Simulation summary

When P4/mmm TiAl(101) on C2/c YNbO4(22-1) is calculated with r2SCAN+rVV10 (remark: this method failed a lab check: work of separation), the work of separation is 1.80 J/m2. When tetragonal TaCo2Ru (P4/mmm) is calculated with LDA, the theoretical VBM–CBM gap is 0.0 eV.